DFT results

At the r2SCAN+rVV10 level, WNb4C5 [R-3m] shows a volume of the conventional unit cell (hexagonal axes, Z = 3) of 335.2 Å³ and a volume per atom of 11.17 Å³.

At the r²SCAN level, Pr3PtP2 [Cmcm] shows a unit cell volume (Z = 4) of 625.4 Å³.